Computed values

Calculations on GeSiTi(001) surface (space group C2/c) (GeSiTi-terminated, with GeSiTi beneath) with r²SCAN yield an average surface stress (f$_{xx}$ + f$_{yy}$)/2 (positive in tension) of 2.0 N/m.

With r²SCAN, we obtain for the (10-10) surface of La5NiPb3 (space group P63/mcm) (ending in Pb over La) an average surface stress (f$_{xx}$ + f$_{yy}$)/2 (positive in tension) of 0.8 N/m.

Calculations on the (100) surface of BaPt2InSn (space group P21/m) (ending in Sn over Pt) with r²SCAN yield an average surface stress (f$_{xx}$ + f$_{yy}$)/2 (positive in tension) of 0.8 N/m.

Calculations on CrPTa(210) surface (space group Pnma) (P-terminated, with Ta beneath) with r²SCAN yield an average surface stress (f$_{xx}$ + f$_{yy}$)/2 (positive in tension) of 1.5 N/m.

With r²SCAN, we obtain for MnV$_{10}$(010) surface (space group C2/m) (MnV10-terminated, with MnV10 beneath) an average surface stress (f$_{xx}$ + f$_{yy}$)/2 (positive in tension) of 0.4 N/m.

With r²SCAN+rVV10, we obtain for SbTh(110) surface (space group Fm$\bar{3}$m) (terminated by half a layer of SbTh, with SbTh beneath) an average surface stress (f$_{xx}$ + f$_{yy}$)/2 (positive in tension) of 1.2 N/m.

Calculations on the (001) surface of KPrSiS4 (space group P21) (ending in K over S) with r²SCAN+rVV10 (remark: 4f levels left out) yield an average surface stress (f$_{xx}$ + f$_{yy}$)/2 (positive in tension) of 0.1 N/m.

With r²SCAN, we obtain for AuLa(100) surface (space group Pnma) (La-terminated, with Au beneath) an average surface stress (f$_{xx}$ + f$_{yy}$)/2 (positive in tension) of 0.9 N/m.